According to r²SCAN, YRhAl11 intermetallic in C2/m has a real relative permittivity (n² − k²) at 633 nm of -21 and an Im(ε) at 633 nm of 29.
According to SevenNet-0+D3(BJ) (machine-learned potential), GaSBr in Amm2 (remark: doubtful: it relaxed to a cell whose proportions differ from the given one's by over 8%) has a wavenumber of the lowest-lying optical phonon at the Brillouin zone centre (negative if imaginary) of 69.15 cm-1.
According to r²SCAN+rVV10, Ce2Si2IBr in P3m1 has a ΔHf of -1.29 eV atom⁻¹.
According to r²SCAN+rVV10, the tin bismuth antimonide Sn4BiSb in Pmmm has a tin 5s density of states at the Fermi energy per eV per tin atom of 0.083, a tin 5p density of states at the Fermi energy per eV per tin atom of 0.41, a bismuth 6s density of states at the Fermi energy per eV per bismuth atom of 0.048, a bismuth 6p density of states at the Fermi energy per eV per bismuth atom of 0.46, an antimony 5s density of states at the Fermi energy per eV per antimony atom of 0.060 and an antimony 5p density of states at the Fermi energy per eV per antimony atom of 0.41.
According to GGA-PBEsol, GaAl2P3 in P31m has a wavenumber of the lowest-lying optical phonon at the Brillouin zone centre (negative if imaginary) of 89.15 cm-1, an average lattice thermal conductivity at room temperature of 35.82 W m⁻¹ K⁻¹, a basal-plane (⊥ c) lattice thermal conductivity at room temperature of 37.09 W m⁻¹ K⁻¹, a lattice thermal conductivity parallel to c (300 K) of 33.27 W m⁻¹ K⁻¹ and a Tr(κL)/3 at room temperature with zero isotopic mass variance of 36.41 W m⁻¹ K⁻¹.
According to r²SCAN, Pt5Cd3 intermetallic in Pmmm has a V/N of 16.5 A^3/atom.
According to r²SCAN, the yttrium manganese germanide Y4Mn7Ge6 in Im-3m has an electronic DOS at the Fermi energy of 0.52 per eV per atom.
According to r²SCAN+rVV10, Ca2Al(OH)6Br·2H2O in P-1 has a hull distance of 0.0 meV per atom, a cohesive energy Ec of 4.32 eV atom⁻¹ and a calculated density of 2.39 g cm⁻³. Measurements on Ca2Al(OH)6Br(H2O)2 (bromoaluminate AFm, R-3) find a density of 2.303 g/cm³ (X-ray diffraction).